{"compound": "La3Cu2Ag", "space_group": "P4/mmm, No. 123", "method": "r2SCAN", "states at the Fermi level [per eV per atom]": 0.74}
{"compound": "CaGa2SiN4", "space_group": "I-42m, No. 121", "method": "r2SCAN", "distance to the next valence band [eV]": 0.48}
{"compound": "Ti2Ta2Mo3", "space_group": "C2/m, No. 12", "method": "r2SCAN", "absorption of a small sphere in water (400 to 700 nm) [μm²/μm³]": 11, "absorption of a small sphere in water (700 to 1350 nm) [μm²/μm³]": 3.9}
{"compound": "YNi2Ga", "space_group": "R-3m, No. 166", "method": "r²SCAN-L", "volume [Å³/atom]": 16.5}
{"compound": "K3SrNi2F9", "space_group": "P-3m1, No. 164", "method": "r²SCAN+U", "quadrupole coupling size (Ni) [MHz]": 0.428, "highest NQR line (Ni) [MHz]": 0.214}
{"compound": "GdVO4", "space_group": "I41/amd", "method": "r²SCAN+U", "magnetic moment [μB/atom]": 0.00}
{"compound": "Eu2ThH8", "space_group": "Immm", "method": "r2SCAN", "electrons per atom (filled shells, Th 5f)": 0.6, "band centre from the valence band top (filled shells, Th 5f) [eV]": -3.36, "electrons per atom (filled shells, H 1s)": 1.1, "band centre from the valence band top (filled shells, H 1s) [eV]": -4.42}
{"compound": "K2YInO4", "space_group": "P2/m", "method": "SevenNet-0 (machine-learned potential)", "remark": "without LO-TO splitting", "highest zone-center phonon [cm-1]": 479}
{"compound": "BaSr4Al5Sn", "space_group": "P-6m2, No. 187", "method": "r2SCAN", "states at the Fermi level [per eV per atom]": 0.38}
{"compound": "Rb2V3Cl8", "space_group": "C2/m", "method": "HSE06", "calculated least direct gap [eV]": 4.18}
{"compound": "carbon disulphide", "space_group": "P42/mnm, No. 136", "method": "HSE06", "remark": "doubtful", "hole mass (harmonic mean over directions) [m_e]": 1.101}
{"compound": "Mg2BiN", "space_group": "Cmcm, No. 63", "system": "(010) face", "method": "r2SCAN", "surface energy [J/m2]": 0.29}